{"formula": "Cd₄Zn₃Se₂Te₅", "sg": "R3m", "case": "neutral vacant Cd site (next to 4 Te), vs. pure elements, 42 atoms/cell", "xc": "DFT-r2SCAN", "formation energy [eV]": 2.34}
{"formula": "Tl₂PbVCl₆", "sg": "P1̄", "xc": "r2SCAN+U+rVV10", "splitting between the top valence band and the next same-spin band [eV]": 0.00}
{"formula": "SrCa₂BiN", "sg": "P4/mmm", "case": "vacant Sr site", "xc": "DFT-HSE06", "remark": "further charges may be stable", "(0/−1) acceptor level above the valence band [eV]": 0.00, "(0/−1) acceptor level below the conduction band [eV]": 0.83, "(−1/−2) double acceptor level above the valence band [eV]": 0.02, "(−1/−2) double acceptor level below the conduction band [eV]": 0.81}
{"formula": "MoPd2", "sg": "I4/mmm", "case": "neutral O interstitial, 27-atom cell", "xc": "DFT-r2SCAN", "maximum displacement of a host atom from its unrelaxed position [Å]": 0.217}